Calculated properties

We ran DFT (r2SCAN) on CaCd2Sb2 in P-3m1, No. 164 (at p = 6 GPa) and found that its wavenumber of the lowest-lying optical phonon at the Brillouin zone centre (negative if imaginary) is 56.11 cm-1. We ran DFT (r2SCAN) on Si3C in P-3m1, No. 164 (under uniaxial strain of +3% in the [11-20] direction) and found that its wavenumber of the lowest-lying optical phonon at the Brillouin zone centre (negative if imaginary) is 94.67 cm-1. When fluorine (F) in P6_3/m, No. 176 is calculated with rVV10, the wavenumber of the lowest-lying optical phonon at the Brillouin zone centre (negative if imaginary) is -54.68 cm-1. When Ba3OS2 in P-3m1, No. 164 is calculated with DFT (PBEsol), the wavenumber of the lowest-lying optical phonon at the Brillouin zone centre (negative if imaginary) is 55.08 cm-1. We ran DFT (r2SCAN) on Cd3S2Se in Immm, No. 71 (at p = 0.5 GPa) and found that its wavenumber of the lowest-lying optical phonon at the Brillouin zone centre (negative if imaginary) is 62.92 cm-1. When Cs2PdF3Cl in Amm2, No. 38 is calculated with DFT (PBEsol), the wavenumber of the lowest-lying optical phonon at the Brillouin zone centre (negative if imaginary) is 50.88 cm-1, the relative permittivity εr (electronic contribution, averaged over directions) is 2.597 and the orientationally averaged refractive index in the long-wavelength limit is 1.611. When Ge4Sn2S4TeSe in Cm (-1.5% biaxial strain in the (001) plane) is calculated with PET-MAD-S 1.6 (machine-learned potential) (remark: doubtful: it relaxed to a cell whose proportions differ from the given one's by over 8%), the wavenumber of the lowest-lying optical phonon at the Brillouin zone centre (negative if imaginary) is 46.65 cm-1. We ran DFT (PBEsol) on InSc3O6 in R-3, No. 148 and found that its wavenumber of the lowest-lying optical phonon at the Brillouin zone centre (negative if imaginary) is 134.0 cm-1, its relative permittivity εr (electronic contribution, averaged over directions) is 4.505, its lattice thermal conductivity at 300 K, averaged over x, y and z is 8.962 W/(m·K), its in-plane (⊥ c) lattice thermal conductivity at 300 K is 10.04 W/(m·K), its mean phonon thermal conductivity κph at 300 K, excluding phonon-isotope scattering is 8.966 W/(m·K) and its orientationally averaged refractive index in the long-wavelength limit is 2.123. We ran DFT (PBEsol) on B3 magnesium selenide ((111)-plane biaxial strain: +2.25%) and found that its wavenumber of the lowest-lying optical phonon at the Brillouin zone centre (negative if imaginary) is 258.8 cm-1, its lattice thermal conductivity at 300 K, averaged over x, y and z is 19.81 W/(m·K), its in-plane (⊥ c) lattice thermal conductivity at 300 K is 20.35 W/(m·K), its lattice thermal conductivity κL along c at 300 K is 18.73 W/(m·K) and its mean phonon thermal conductivity κph at 300 K, excluding phonon-isotope scattering is 21.34 W/(m·K). When V4CN3 in Pmm2, No. 25 is calculated with MACE-MPA-0 (machine-learned potential), the wavenumber of the lowest-lying optical phonon at the Brillouin zone centre (negative if imaginary) is 167.5 cm-1. When RuGa2 in Fddd, No. 70 is calculated with DFT (LDA), the wavenumber of the lowest-lying optical phonon at the Brillouin zone centre (negative if imaginary) is 82.88 cm-1. When MgMoN2 in P63/mmc (-0.8% uniaxial strain along [11-20]) is calculated with DFT (r2SCAN), the wavenumber of the lowest-lying optical phonon at the Brillouin zone centre (negative if imaginary) is 124.7 cm-1, the lattice thermal conductivity at 300 K, averaged over x, y and z is 56.02 W/(m·K), the in-plane (⊥ c) lattice thermal conductivity at 300 K is 68.61 W/(m·K), the lattice thermal conductivity κL along c at 300 K is 30.84 W/(m·K) and the mean phonon thermal conductivity κph at 300 K, excluding phonon-isotope scattering is 68.71 W/(m·K).